Simulation summary

Calculations on RbCd2Bi2 (space group P-3m1) with LDA yield a cell volume (Z = 1) of 166.6 Å³ and a volume per atom of 33.33 Å³.

Calculations on La4SnGe3 (space group Cm) with PET-OMat-S (machine-learned potential) yield a cell volume (16 atoms) of 456.4 Å³.

With r2SCAN, we obtain for MgCo (space group P4/mmm) a cell volume (2 atoms) of 28.83 Å³ and a volume per atom of 14.41 Å³.

With PBEsol, we obtain for GaPOTeSe2 (space group P1) a cell volume (Z = 1) of 148.2 Å³.

With r2SCAN, we obtain for GaTaO<sub>4</sub> (gallium tantalate) (space group Cmmm) a cell volume of 130.5 Å³ and a number of formula units Z of 2.

With r2SCAN, we obtain for MnGeO4 (space group Pmn21) a cell volume of 111.1 Å³ and a number of atoms in the cell of 12.

With r2SCAN+rVV10, we obtain for kalsilite KAlSiO<sub>4</sub> (space group P31c) a cell volume of 198.5 Å³ and a number of atoms in the cell of 14.

Calculations on Cs2NaAsBr6 (space group Fm-3m) with r2SCAN+rVV10 yield a cell volume (40 atoms) of 1326 Å³.

Calculations on Hf<sub>3</sub>Sn (space group P6<sub>3</sub>/mmc) with CHGNet 0.3.0 (machine-learned potential) yield a cell volume (Z = 2) of 174.6 Å³.

Calculations on HfZrTaSe<sub>6</sub> (space group R3) with LDA yield a cell volume (hexagonal axes) of 595.6 Å³ and a number of atoms in the cell of 27.

With rigid-ion Morse (force field), we obtain for BaSr<sub>3</sub>Ca<sub>2</sub>O<sub>6</sub> (space group C2/m) a cell volume (24 atoms) of 394.8 Å³.

With vdW-DF3-opt2, we obtain for HgZnPb2Bi4 (space group I-4) a cell volume of 609.4 Å³, a number of formula units Z of 2 and a volume per atom of 38.09 Å³.

Calculations on Sr<sub>5</sub>Al<sub>9</sub> (space group R-3m) with PET-OMAD-S (machine-learned potential) yield a cell volume (hexagonal axes) of 1030 Å³ and a number of formula units Z of 3.

With PET-OMAD-S (machine-learned potential), we obtain for RbMgScCl<sub>6</sub> (space group P312) a cell volume (Z = 1) of 263.1 Å³.

With LDA, we obtain for Hf<sub>3</sub>Mn<sub>2</sub>In (space group Cmmm) a cell volume of 199.1 Å³ and a number of atoms in the cell of 12.

Calculations on CoPS (space group P21/c) with r2SCAN yield a cell volume of 161.0 Å³ and a number of formula units Z of 4.

With PBEsol, we obtain for RhNiSi2Ge2 (space group Cm) a cell volume (Z = 2) of 180.6 Å³.

With PBEsol, we obtain for Hg<sub>3</sub>Se<sub>2</sub>Br<sub>2</sub> (space group C2/m) a cell volume of 1615 Å³ and a number of atoms in the cell of 56.

Calculations on Sc<sub>2</sub>Co<sub>3</sub>Ga<sub>9</sub> (space group C2/c) with r2SCAN yield a cell volume of 815.4 Å³ and a number of atoms in the cell of 56.

With MS0, we obtain for MgTiCu<sub>4</sub> (space group F-43m) a cell volume of 319.2 Å³, a number of formula units Z of 4 and a volume per atom of 13.30 Å³.

Calculations on Ta<sub>2</sub>Au<sub>2</sub>Ge (space group P4/m) with r2SCAN yield a cell volume of 1389 Å³, a number of atoms in the cell of 80 and a volume per atom of 17.36 Å³.

With r2SCAN+U, we obtain for CsKVF<sub>7</sub> (space group Cmme) a cell volume (40 atoms) of 720.4 Å³.

With SCAN+rVV10, we obtain for Ba<sub>4</sub>MgO<sub>5</sub> (space group I4/m) a cell volume (20 atoms) of 368.9 Å³ and a volume per atom of 18.44 Å³.

With LDA, we obtain for LiAlO2 (space group I-42d) a cell volume of 155.4 Å³ and a number of atoms in the cell of 16.